Simulation summary

Crystal; Symmetry; Case; Functional; Result
tetragonal Mg4Te3Se; P-4m2, No. 115; -; an independent-particle absorption spectrum (r2SCAN, shifted to G0W0's gap); "calculated energy of the absorption threshold above the fundamental gap 0.06 eV; birefringence Δn at 589 nm 0.011; RI at 589 nm 2.20"
Ca2FeOsO6; P21; gap: own, wavelength: 589, thickness: 50; r2SCAN+U; "calculated energy of the absorption threshold above the fundamental gap 0.09 eV; calculated Kane energy parameter of the lowest vertical band-to-band transition 0.02 eV; RI at 589 nm 2.15; birefringence Δn at 589 nm 0.263"